Co4Fe3Ni intermetallic (P-4m2, no. 115) | PBEsol+DMFT | electronic heat capacity coefficient γ: 122.88 mJ/(mol K²)
CdS (cadmium sulfide) (P6_3mc, no. 186) | r²SCAN+rVV10 | vibrational entropy (50 K): 13.8 J/(mol K) | vibrational entropy (100 K): 30.0 J/(mol K) | vibrational entropy (200 K): 55.6 J/(mol K) | vibrational entropy (298 K): 73.4 J/(mol K) | vibrational entropy (600 K): 106.8 J/(mol K) | vibrational entropy (1000 K): 132.0 J/(mol K) [lab value: CdS (hexagonal, P63mc): standard entropy 68.22 J/(mol K) (298.16 K, adiabatic calorimetry)]
Au1 P2 Se3 Y6 (C2/m, no. 12) | DFT (r2SCAN) | energy above hull: 41 meV/atom | cohesive energy: 5.37 eV/atom | states at Fermi level: 0.49 per eV per atom | unenhanced Sommerfeld coefficient: 13.8 mJ/(mol K²) | density: 5.93 g/cm³ | formation energy with spin-orbit coupling: -1.838 eV/atom
Ba1 Ge1 O3 (P2_12_12_1, no. 19) | DFT (r2SCAN) | bulk modulus at 0 K: 54 GPa | bulk modulus at 300 K: 52 GPa | heat capacity at constant pressure at 300 K: 98.5 J/(mol K) | specific heat at 300 K: 0.383 J/(g K)
Ti2Co3CuGa2 intermetallic (Pn-3m, no. 224), double counting: fixed, bands: pbesol, kelvin: 600 | PBEsol+DMFT at 600 K with a fixed double counting | magnetic ions' share of the states at the poorer edge of the gap by DMFT, taken as 0 if there is no gap or a wide band sets it: 0.00 % | electronic heat capacity coefficient by DMFT: 32 mJ/(mol K²)
FeCo10Ni (Pmm2) | PBEsol+DMFT | electronic heat capacity coefficient γ: 163.6 mJ/(mol K²)
Ba2AuIn4Ge3 (barium gold indium germanide) (P-4m2, no. 115) | DFT (r2SCAN) | energy above hull: 73 meV/atom | cohesive energy: 3.32 eV/atom | states at Fermi level: 0.33 per eV per atom | unenhanced Sommerfeld coefficient: 7.8 mJ/(mol K²) | density: 7.08 g/cm³ | formation energy with spin-orbit coupling: -0.454 eV/atom
La5Al2Bi intermetallic (I4/mcm, no. 140) | DFT (r2SCAN) | energy above hull: 23 meV/atom | cohesive energy: 4.20 eV/atom | states at Fermi level: 0.84 per eV per atom | unenhanced Sommerfeld coefficient: 15.92 mJ/(mol K²) | density: 6.15 g/cm³ | formation energy with spin-orbit coupling: -0.553 eV/atom
C6H16Br4Cu2N2 (P2_1/c, no. 14) | r²SCAN+rVV10 | vibrational entropy (50 K): 81 J/(mol K) | vibrational entropy (100 K): 186 J/(mol K) | vibrational entropy (200 K): 342 J/(mol K) | vibrational entropy (298 K): 453 J/(mol K) | vibrational entropy (600 K): 720 J/(mol K) | vibrational entropy (1000 K): 981 J/(mol K)
Au2Cl13 (gold chloride) (P-1, no. 2) | r²SCAN+rVV10 | energy above hull: 46 meV/atom | cohesive energy: 1.94 eV/atom | states at Fermi level: 0.34 per eV per atom | unenhanced Sommerfeld coefficient: 11.9 mJ/(mol K²) | density: 3.68 g/cm³ | formation energy with spin-orbit coupling: -0.301 eV/atom
defect chalcopyrite ZnGa2S4 | DFT (r2SCAN) | isochoric heat capacity (50 K): 37.8 J/(mol K) | isochoric heat capacity (100 K): 84.0 J/(mol K) | isochoric heat capacity (200 K): 136.5 J/(mol K) | isochoric heat capacity (298 K): 155.4 J/(mol K) | isochoric heat capacity (600 K): 169.4 J/(mol K) | isochoric heat capacity (1000 K): 172.9 J/(mol K) [lab value: ZnGa2S4 (phase not stated): heat capacity 164.6 J/(mol K) (300 K, smoothed values)]
Ag1 O3 Sb1 (Pmma, no. 51) | r²SCAN, harmonic | ratio of the lowest phonon gap's upper edge to its lower (1 if there is no gap) by r2SCAN: 1.05 | zero-point energy by r2SCAN: 61.8 meV per atom | vibrational entropy at 298 K by r2SCAN: 115.0 J/(mol K)
Ca3Au3In intermetallic (C2/m, no. 12) | DFT (r2SCAN) | energy above hull: 66 meV/atom | cohesive energy: 3.46 eV/atom | states at Fermi level: 0.50 per eV per atom | unenhanced Sommerfeld coefficient: 8.33 mJ/(mol K²) | density: 7.76 g/cm³ | formation energy with spin-orbit coupling: -0.765 eV/atom
Ca1 Ge1 Si1 (C2/m, no. 12) | DFT (r2SCAN) | energy above hull: 15 meV/atom | cohesive energy: 4.03 eV/atom | states at Fermi level: 0.18 per eV per atom | unenhanced Sommerfeld coefficient: 1.23 mJ/(mol K²) | density: 3.37 g/cm³
Ti2Rh intermetallic (Fd-3m, no. 227) | PBEsol+DMFT | electronic heat capacity coefficient γ: 19.041 mJ/(mol K²) [lab value: Ti2Rh (phase not stated): Sommerfeld coefficient 4.74 mJ/(mol K²) (low-temperature specific heat)]
Ba2LaRuO6 (barium lanthanum ruthenium oxide) (R-3, no. 148) | DFT (r2SCAN) | isochoric heat capacity (50 K): 58 J/(mol K) | isochoric heat capacity (100 K): 116 J/(mol K) | isochoric heat capacity (200 K): 180 J/(mol K) | isochoric heat capacity (298 K): 210 J/(mol K) | isochoric heat capacity (600 K): 238 J/(mol K) | isochoric heat capacity (1000 K): 245 J/(mol K)